First-principles data

zinc-blende SiGe, under 3 GPa pressure
functional: PET-OMAD-S (machine-learned potential)
directionally averaged linear coefficient of thermal expansion (CTE) at 300 K: 2.614 10⁻⁶/K
macroscopic Grüneisen parameter at 300 K: 0.408
heat capacity at 300 K under constant pressure: 42.78 J/(mol K)
standard entropy at 298.15 K: 51.46 J/(mol K)

Sc2YN3 (Pmmn)
functional: DFT (PBEsol)
directionally averaged linear coefficient of thermal expansion (CTE) at 300 K: 8.613 10⁻⁶/K
macroscopic Grüneisen parameter at 300 K: 1.885
heat capacity at 300 K under constant pressure: 120.06 J/(mol K)
standard entropy at 298.15 K: 107.10 J/(mol K)

cubic Mg4CuAg3Sb4 (P-43m)
functional: PET-OMAD-S (machine-learned potential)
directionally averaged linear coefficient of thermal expansion (CTE) at 300 K: 20.20 10⁻⁶/K
macroscopic Grüneisen parameter at 300 K: 2.084
heat capacity at 300 K under constant pressure: 298.3 J/(mol K)
standard entropy at 298.15 K: 466.9 J/(mol K)

α-AlF3 (R-3c)
functional: DFT (PBEsol)
directionally averaged linear coefficient of thermal expansion (CTE) at 300 K: 20.13 10⁻⁶/K
α⊥c(300 K): 28.85 10⁻⁶/K
linear thermal expansion coefficient parallel to the c axis at 300 K: 2.688 10⁻⁶/K
macroscopic Grüneisen parameter at 300 K: 0.702
heat capacity at 300 K under constant pressure: 75.88 J/(mol K)
standard entropy at 298.15 K: 68.60 J/(mol K)
measured: heat capacity 75.1 J/(mol K) (298 K), standard entropy 66.4 J/(mol K) (hexagonal, 298 K)

rhombohedral RhMg (R-3m)
functional: DFT (PBEsol)
directionally averaged linear coefficient of thermal expansion (CTE) at 300 K: 11.95 10⁻⁶/K
macroscopic Grüneisen parameter at 300 K: 1.768
heat capacity at 300 K under constant pressure: 47.18 J/(mol K)
standard entropy at 298.15 K: 60.26 J/(mol K)

CuInO2 (C2/m)
functional: r2SCAN meta-GGA
directionally averaged linear coefficient of thermal expansion (CTE) at 300 K: 3.438 10⁻⁶/K
macroscopic Grüneisen parameter at 300 K: 0.567
heat capacity at 300 K under constant pressure: 80.28 J/(mol K)
standard entropy at 298.15 K: 95.36 J/(mol K)

WC-type WN
functional: DFT (PBEsol)
directionally averaged linear coefficient of thermal expansion (CTE) at 300 K: 8.043 10⁻⁶/K
macroscopic Grüneisen parameter at 300 K: 2.834
heat capacity at 300 K under constant pressure: 42.80 J/(mol K)
standard entropy at 298.15 K: 48.36 J/(mol K)

B2 RuHf (Pm-3m)
functional: PET-OMAD-S (machine-learned potential)
directionally averaged linear coefficient of thermal expansion (CTE) at 300 K: 6.736 10⁻⁶/K
macroscopic Grüneisen parameter at 300 K: 1.660
heat capacity at 300 K under constant pressure: 47.98 J/(mol K)
standard entropy at 298.15 K: 67.78 J/(mol K)

tetragonal ZrSnO4 (I4_1md)
functional: DFT (PBEsol)
directionally averaged linear coefficient of thermal expansion (CTE) at 300 K: 2.665 10⁻⁶/K
macroscopic Grüneisen parameter at 300 K: 0.614
heat capacity at 300 K under constant pressure: 115.74 J/(mol K)
standard entropy at 298.15 K: 114.72 J/(mol K)

Cr3Si-type Nb3Pt
functional: PET-OMAD-S (machine-learned potential)
directionally averaged linear coefficient of thermal expansion (CTE) at 300 K: 7.454 10⁻⁶/K
macroscopic Grüneisen parameter at 300 K: 1.872
heat capacity at 300 K under constant pressure: 97.20 J/(mol K)
standard entropy at 298.15 K: 148.80 J/(mol K)

Cr3Si-type Nb3Rh
functional: DFT (PBEsol)
directionally averaged linear coefficient of thermal expansion (CTE) at 300 K: 5.674 10⁻⁶/K
macroscopic Grüneisen parameter at 300 K: 1.550
heat capacity at 300 K under constant pressure: 97.60 J/(mol K)
standard entropy at 298.15 K: 133.24 J/(mol K)

rock-salt MgSe (Fm-3m)
functional: PET-OMAD-S (machine-learned potential)
directionally averaged linear coefficient of thermal expansion (CTE) at 300 K: 19.64 10⁻⁶/K
macroscopic Grüneisen parameter at 300 K: 1.920
heat capacity at 300 K under constant pressure: 48.76 J/(mol K)
standard entropy at 298.15 K: 67.56 J/(mol K)
measured: heat capacity 47.98 J/(mol K) (rock salt, 298 K), standard entropy 62.76 J/(mol K) (rock salt, 298 K)

chalcopyrite CuInS2
functional: DFT (PBEsol)
directionally averaged linear coefficient of thermal expansion (CTE) at 300 K: 6.704 10⁻⁶/K
macroscopic Grüneisen parameter at 300 K: 0.832
heat capacity at 300 K under constant pressure: 91.88 J/(mol K)
standard entropy at 298.15 K: 132.48 J/(mol K)

rock-salt SnP (Fm-3m)
functional: DFT (PBEsol)
directionally averaged linear coefficient of thermal expansion (CTE) at 300 K: 14.88 10⁻⁶/K
macroscopic Grüneisen parameter at 300 K: 1.973
heat capacity at 300 K under constant pressure: 49.14 J/(mol K)
standard entropy at 298.15 K: 70.30 J/(mol K)

cubic SrMg3Ge2 (Pn-3m)
functional: DFT (PBEsol)
directionally averaged linear coefficient of thermal expansion (CTE) at 300 K: 19.77 10⁻⁶/K
macroscopic Grüneisen parameter at 300 K: 1.607
heat capacity at 300 K under constant pressure: 147.30 J/(mol K)
standard entropy at 298.15 K: 225.24 J/(mol K)

Ba2CaSiO (C2/m)
functional: r2SCAN meta-GGA
directionally averaged linear coefficient of thermal expansion (CTE) at 300 K: 14.46 10⁻⁶/K
macroscopic Grüneisen parameter at 300 K: 1.316
heat capacity at 300 K under constant pressure: 120.30 J/(mol K)
standard entropy at 298.15 K: 189.90 J/(mol K)

CsCl-type CoGa, under 3 GPa pressure
functional: r2SCAN meta-GGA
directionally averaged linear coefficient of thermal expansion (CTE) at 300 K: 10.49 10⁻⁶/K
macroscopic Grüneisen parameter at 300 K: 1.988
heat capacity at 300 K under constant pressure: 47.44 J/(mol K)
standard entropy at 298.15 K: 55.62 J/(mol K)

monoclinic BaMg2As2 (C2/m)
functional: PET-OMAD-S (machine-learned potential)
directionally averaged linear coefficient of thermal expansion (CTE) at 300 K: 14.49 10⁻⁶/K
macroscopic Grüneisen parameter at 300 K: 1.369
heat capacity at 300 K under constant pressure: 119.95 J/(mol K)
standard entropy at 298.15 K: 175.15 J/(mol K)

monoclinic Li3HF2 (C2/c)
functional: PET-OMAD-S (machine-learned potential)
remark: doubtful
directionally averaged linear coefficient of thermal expansion (CTE) at 300 K: 34.25 10⁻⁶/K
macroscopic Grüneisen parameter at 300 K: 1.608
heat capacity at 300 K under constant pressure: 111.06 J/(mol K)
standard entropy at 298.15 K: 87.12 J/(mol K)

B2 ScRu
functional: r2SCAN meta-GGA
directionally averaged linear coefficient of thermal expansion (CTE) at 300 K: 8.769 10⁻⁶/K
macroscopic Grüneisen parameter at 300 K: 1.646
heat capacity at 300 K under constant pressure: 48.44 J/(mol K)
standard entropy at 298.15 K: 63.22 J/(mol K)

cubic HgY (Pm-3m)
functional: PET-OMAD-S (machine-learned potential)
directionally averaged linear coefficient of thermal expansion (CTE) at 300 K: 16.16 10⁻⁶/K
macroscopic Grüneisen parameter at 300 K: 1.964
heat capacity at 300 K under constant pressure: 50.48 J/(mol K)
standard entropy at 298.15 K: 100.34 J/(mol K)

anatase (TiO2)
functional: DFT (PBEsol)
directionally averaged linear coefficient of thermal expansion (CTE) at 300 K: 4.894 10⁻⁶/K
macroscopic Grüneisen parameter at 300 K: 0.971
heat capacity at 300 K under constant pressure: 56.25 J/(mol K)
standard entropy at 298.15 K: 51.87 J/(mol K)
measured: linear thermal expansion coefficient 10.2 10⁻⁶/K (anatase, polycrystal), heat capacity 56.7 J/(mol K) (anatase, 298 K), standard entropy 50 J/(mol K) (anatase, 298.15 K); TiO2 (rutile, P42/mnm): Grüneisen parameter 1.3 (298 K)

cubic AuInSn (F-43m)
functional: DFT (PBEsol)
directionally averaged linear coefficient of thermal expansion (CTE) at 300 K: 15.70 10⁻⁶/K
macroscopic Grüneisen parameter at 300 K: 2.059
heat capacity at 300 K under constant pressure: 76.26 J/(mol K)
standard entropy at 298.15 K: 142.71 J/(mol K)
softest optical mode frequency at q = 0 (negative if unstable): 115.4 1/cm

monoclinic In2NbVO8 (P2)
functional: PET-OMAD-S (machine-learned potential)
directionally averaged linear coefficient of thermal expansion (CTE) at 300 K: 5.946 10⁻⁶/K
macroscopic Grüneisen parameter at 300 K: 1.070
heat capacity at 300 K under constant pressure: 229.4 J/(mol K)
standard entropy at 298.15 K: 228.1 J/(mol K)